Q: What does r2SCAN shifted to the HSE06 gap give for Li2ZrF6 (space group C2/c)?
A: The direct absorption onset at α = 1 μm⁻¹ is 8.10 eV, the calculated optical absorption onset relative to E_g is 0.13 eV, the direct absorption onset at α = 10 μm⁻¹ is 8.51 eV, the optical absorption coefficient for vertical transitions at a wavelength of 589 nm is 0.00 per μm and the maximum theoretical PV efficiency for a 0.5-micrometer-thick absorber (direct absorption only) is 0.0 %.

Q: What does r2SCAN shifted to the HSE06 gap+SOC give for Cl6 In1 La1 Pb1 (space group P3̄1c)?
A: The direct absorption onset at α = 1 μm⁻¹ is 3.93 eV, the calculated optical absorption onset relative to E_g is 0.03 eV, the direct absorption onset at α = 10 μm⁻¹ is 4.07 eV, the optical absorption coefficient for vertical transitions at a wavelength of 589 nm is 0.00 per μm and the maximum theoretical PV efficiency for a 0.5-micrometer-thick absorber (direct absorption only) is 0.1 %.